DFT results

DFT (LDA) run on CdZnGe2Sb4 [I-4] finished: elastic stiffness c44 = 35.05 GPa, Poisson's ratio from the Hill-averaged bulk and shear moduli = 0.281, polycrystalline longitudinal sound velocity = 3.899 km s⁻¹, polycrystalline transverse sound velocity = 2.152 km s⁻¹, Debye temperature from elastic constants = 233.2 K
DFT-PBEsol run on RbKNaBi [P6₃mc, No. 186] finished: elastic stiffness c44 = 6.92 GPa, Poisson's ratio from the Hill-averaged bulk and shear moduli = 0.243, polycrystalline longitudinal sound velocity = 2.544 km s⁻¹, polycrystalline transverse sound velocity = 1.482 km s⁻¹, Debye temperature from elastic constants = 142.3 K
PET-MAD-S 1.6 (machine-learned potential) run on InGa₃BSb₅ [R3m, No. 160] finished: elastic stiffness c44 = 27.58 GPa, Poisson's ratio from the Hill-averaged bulk and shear moduli = 0.255, empirically estimated Vickers hardness = 4.607 GPa, polycrystalline longitudinal sound velocity = 4.055 km s⁻¹, polycrystalline transverse sound velocity = 2.325 km s⁻¹, Debye temperature from elastic constants = 254.0 K
MACE-MPA-0 (machine-learned potential) run on Hf4CrN4 [I4/m] finished: elastic stiffness c44 = 101.4 GPa, Poisson's ratio from the Hill-averaged bulk and shear moduli = 0.346